- CsRb2RuF6 [Pmmn, no. 59]: r2SCAN avg. Bader charge (Cs) 0.93 e, avg. Bader charge (Rb) 0.91 e, avg. Bader charge (Ru) 1.77 e, avg. Bader charge (F) -0.75 e
- BaPt2Bi2 [P21/m]: r2SCAN+rVV10 avg. Bader charge (Ba) 1.31 e, avg. Bader charge (Pt) -0.97 e, avg. Bader charge (Bi) 0.32 e
- Pt6CuZn10 [P-31m, no. 162]: r2SCAN avg. Bader charge (Pt) -0.94 e, avg. Bader charge (Cu) 0.26 e, avg. Bader charge (Zn) 0.54 e
- Sc3RhGa2 [P4/mmm, no. 123]: r2SCAN avg. Bader charge (Sc) 1.47 e, avg. Bader charge (Rh) -1.77 e, avg. Bader charge (Ga) -1.31 e
- Ba2EuI6 [P-62m, no. 189]: r2SCAN+rVV10 avg. Bader charge (Ba) 1.51 e, avg. Bader charge (Eu) 1.50 e, avg. Bader charge (I) -0.75 e
- YCoAl3 [Pnma, no. 62]: r2SCAN avg. Bader charge (Y) 1.52 e, avg. Bader charge (Co) -3.98 e, avg. Bader charge (Al) 0.82 e
- Ta3Mo2Fe [P4/mmm, no. 123]: r2SCAN avg. Bader charge (Ta) 0.65 e, avg. Bader charge (Mo) -0.59 e, avg. Bader charge (Fe) -0.76 e
- SnIrO4 [Cmmm, no. 65]: r2SCAN avg. Bader charge (Sn) 2.60 e, avg. Bader charge (Ir) 1.84 e, avg. Bader charge (O) -1.11 e
- CaBiF5 [C2/c, no. 15]: r2SCAN avg. Bader charge (Ca) 1.71 e, avg. Bader charge (Bi) 2.27 e, avg. Bader charge (F) -0.80 e
- MgRhF5 [C2/c]: r2SCAN avg. Bader charge (Mg) 1.80 e, avg. Bader charge (Rh) 1.70 e, avg. Bader charge (F) -0.70 e
- HfRhZn11 [C2/m, no. 12]: r2SCAN avg. Bader charge (Hf) 1.53 e, avg. Bader charge (Rh) -0.97 e, avg. Bader charge (Zn) -0.05 e
- Ca2Pt3Cu [P6_3/mmc, no. 194]: r2SCAN avg. Bader charge (Ca) 1.38 e, avg. Bader charge (Pt) -0.95 e, avg. Bader charge (Cu) 0.07 e